Computed values

| Compound | Space group | System | Method | Remark | Surface energy γ relative to the bulk crystal and gas-phase H₂ [J/m2] |
|---|---|---|---|---|---|
| tin germanide (SnGe₃) | #25 | (010) surface, 13.7-Å-thick slab passivated with hydrogen | HSE06 hybrid DFT | doubtful: it includes the strain energy of another functional's geometry | 0.303 |